We ran r²SCAN on PbO2 (C2/m) (at 300 K) and found that its lattice thermal conductivity is 8.8 W/m·K, its isotopically pure lattice thermal conductivity is 8.8 W/m·K, its lattice contribution to the thermal conductivity with 100 nm grains is 5.6 W/m·K, its thermal diffusivity α (lattice only) is 3.8 mm²/s, its heat capacity at constant volume (C_v) is 2.30 MJ/(m³ K) and its heat-capacity-weighted anharmonic phonon linewidth as a percentage of frequency is 1.7.
When BaMn(PO₄)₂ (C2/m, monoclinic) (at 300 K) is calculated with r2SCAN+U, the lattice thermal conductivity is 3.3 W/m·K, the isotopically pure lattice thermal conductivity is 3.3 W/m·K, the lattice contribution to the thermal conductivity with 100 nm grains is 2.7 W/m·K, the thermal diffusivity α (lattice only) is 1.6 mm²/s, the heat capacity at constant volume (C_v) is 2.08 MJ/(m³ K) and the heat-capacity-weighted anharmonic phonon linewidth as a percentage of frequency is 2.3.
When neodymium diselenide (P2₁/c, monoclinic) (at 600 K) is calculated with r2SCAN+rVV10, the lattice thermal conductivity is 1.3 W/m·K, the isotopically pure lattice thermal conductivity is 1.3 W/m·K, the lattice contribution to the thermal conductivity with 100 nm grains is 1.1 W/m·K, the thermal diffusivity α (lattice only) is 0.78 mm²/s, the heat capacity at constant volume (C_v) is 1.66 MJ/(m³ K) and the heat-capacity-weighted anharmonic phonon linewidth as a percentage of frequency is 3.1.
We ran r²SCAN on SrSc₂S₄ (Pnma, orthorhombic) (at 300 K) and found that its lattice thermal conductivity is 3.8 W/m·K, its isotopically pure lattice thermal conductivity is 3.8 W/m·K, its lattice contribution to the thermal conductivity with 100 nm grains is 2.8 W/m·K, its thermal diffusivity α (lattice only) is 2.2 mm²/s, its heat capacity at constant volume (C_v) is 1.74 MJ/(m³ K) and its heat-capacity-weighted anharmonic phonon linewidth as a percentage of frequency is 1.4.